Computed values

With DFT-r2SCAN, we obtain for Ti₇CrAl₄N₄ [P6₃mc] a ΔE_f of -1.18 eV per atom.

Calculations on Bi₂Mo₃O₁₂ (dibismuth trimolybdenum dodecaoxide) [P2₁/c] with SCAN yield a calculated E_g of 2.84 eV. When it is measured, the band gap is 2.88 eV.

With DFT-r2SCAN, we obtain for NdPdSn [P-62m] a tin 5p occupation number per atom of 2.8 and an occupied Sn 5p band center relative to the Fermi level of -2.70 eV.

Calculations on n-type conduction in SrGa₂S₄ (strontium thiogallate) [Cccm] with HSE06 + SOC yield a thermopower S with 1e+18 carriers/cm³ at 600 K of -525 μV K⁻¹, a thermopower S with 1e+19 carriers/cm³ at 600 K of -332 μV K⁻¹, a thermopower S with 1e+20 carriers/cm³ at 600 K of -172 μV K⁻¹ and a thermopower S with 1e+21 carriers/cm³ at 600 K of -54 μV K⁻¹.

With DFT-r2SCAN, we obtain for NaCa₃RuO₆ [R3̄c] a ruthenium 4d occupation number per atom of 5.6, a mean energy of the filled ruthenium 4d states measured from the valence band edge of -4.12 eV, an oxygen 2p occupation number per atom of 5.2 and a mean energy of the filled oxygen 2p states measured from the valence band edge of -2.36 eV.

Calculations on TaIr8 [I4/mmm] with DFT-r2SCAN yield a ΔE_f of -0.28 eV per atom.

Calculations on Sc₆Sb₅Se [C2/m] with DFT-PBEsol yield a DOS within ~0.4 eV of E_F of 0.290 states/eV per atom.

With r2SCAN+rVV10, we obtain for CrNbSe₄S [P2₁/m] a single-layer total magnetization of 2.82 μB per formula unit, a layer height h from lowest to highest nucleus of 7.57 Å, an interlayer d-spacing of the bulk of 8.23 Å and a nearest atom-pair distance across the interlayer gap of 3.29 Å.

Calculations on Li₂HgSnSeTe₃ [Cm] (uniaxial ε_[010] = +2.4%, ε_⊥ = 0) with evGW@r2SCAN yield a calculated E_g (direct) of 1.474 eV.

With DFT-r2SCAN, we obtain for Hg₂Zn₃SSe₄ [R3m] an atomic volume of 24.7 Å^3/atom.

With r2SCAN+rVV10, we obtain for Th₄Sb₂AsP [P2/m] an arsenic electric field gradient (V_zz) of 0.47 ×10²¹ V/m², an As quadrupolar asymmetry parameter η_Q of 0.47, a magnitude of e²qQ/h at the As site of 3.53 MHz, a position of the highest-frequency peak in the arsenic NQR spectrum of 1.83 MHz, a phosphorus electric field gradient (V_zz) of 0.18 ×10²¹ V/m² and a P quadrupolar asymmetry parameter η_Q of 0.20.

Calculations on the (061) surface of Zn6As3Br2Cl [Pbam] with r2SCAN+rVV10 yield a surface formation energy of 0.48 J/m².